Simulation summary

SrGaGeH (P3m1)
functional: r2SCAN shifted to the HSE06 gap
ordinary refractive index at 589 nm: 4.52
index of refraction along c at a wavelength of 589 nm: 3.82

ZnTiN2 (I-42d)
functional: r2SCAN shifted to the HSE06 gap
ordinary refractive index at 589 nm: 2.72
index of refraction along c at a wavelength of 589 nm: 2.80

vergasovaite (Cu3MoO5(SO4))
functional: r2SCAN shifted to the HSE06 gap
refractive index n along [100] at λ = 589 nm: 1.98
real part of the refractive index for E ∥ b at 589 nm: 2.03
index of refraction along c at a wavelength of 589 nm: 2.04

Ca2PbGeCl8 (P2/m)
functional: r2SCAN shifted to the HSE06 gap with spin–orbit coupling
RI at 589 nm (vibration direction 44° from a): 1.95
principal refractive index at 589 nm (axis inclined 44° to c): 1.97
real part of the refractive index for E ∥ b at 589 nm: 2.00

MgGa2S4 (I-4)
functional: r2SCAN shifted to the HSE06 gap
ordinary refractive index at 589 nm: 2.30
index of refraction along c at a wavelength of 589 nm: 2.31

KVS2 (C2/c)
functional: r2SCAN+rVV10 shifted to the HSE06 gap
principal refractive index at 589 nm (axis inclined 29° to c): 2.33
principal refractive index at 589 nm (axis inclined 61° to c): 2.62
n(589 nm) at 29° from the b axis: 4.06

NaLi3CrSbO6 (C2)
functional: r2SCAN+U shifted to the HSE06 gap
refractive index along c* at a wavelength of 589 nm: 1.82
RI at 589 nm (vibration direction 10° from a): 1.90
index of refraction at 589 nm for light polarized almost perpendicular to the ac-plane: 1.90

ordered Cs0.4Na0.6Cl (Immm)
functional: r2SCAN+rVV10 shifted to the HSE06 gap
refractive index n along [100] at λ = 589 nm: 1.59
real part of the refractive index for E ∥ b at 589 nm: 1.58
index of refraction along c at a wavelength of 589 nm: 1.59

Ge2PoO6 (P-31m)
functional: r2SCAN shifted to the HSE06 gap
ordinary refractive index at 589 nm: 2.28
index of refraction along c at a wavelength of 589 nm: 2.31

LiSn(NH2)3 (P21/c)
functional: r2SCAN+rVV10 shifted to the HSE06 gap
real part of the refractive index for E ∥ b at 589 nm: 1.89
RI at 589 nm (vibration direction 19° from a): 1.91
principal refractive index at 589 nm (axis inclined 64° to c): 1.93

CuCo11O16 (P2/m)
functional: r2SCAN+U shifted to the HSE06 gap
real part of the refractive index for E ∥ b at 589 nm: 2.76
RI at 589 nm (vibration direction 23° from a): 2.81
principal refractive index at 589 nm (axis inclined 23° to c): 2.93

Cs2Zn2CrTe4 (C2/m)
functional: r2SCAN+rVV10 shifted to the HSE06 gap
n(589 nm) nearly ⊥ ab: 2.48
RI at 589 nm (vibration direction 7° from a): 2.65
real part of the refractive index for E ∥ b at 589 nm: 2.66

YVSeS3 (P-1)
functional: r2SCAN+rVV10 shifted to the HSE06 gap
principal refractive index at 589 nm (axis inclined 40° to c): 2.84
n(589 nm) at 32° from the b axis: 3.07
RI at 589 nm (vibration direction 19° from a): 3.51

VI2Br (C2/m)
functional: r2SCAN+U+rVV10 shifted to the HSE06 gap
principal refractive index at 589 nm (axis inclined 40° to c): 2.28
RI at 589 nm (vibration direction 20° from a): 2.31
real part of the refractive index for E ∥ b at 589 nm: 3.83

BaCuScTe2Se (Cmcm)
functional: r2SCAN+rVV10 shifted to the HSE06 gap
refractive index n along [100] at λ = 589 nm: 3.38
real part of the refractive index for E ∥ b at 589 nm: 3.31
index of refraction along c at a wavelength of 589 nm: 3.46

K2YbI4 (I4/mmm)
functional: r2SCAN+rVV10 shifted to the HSE06 gap
ordinary refractive index at 589 nm: 1.80
index of refraction along c at a wavelength of 589 nm: 1.76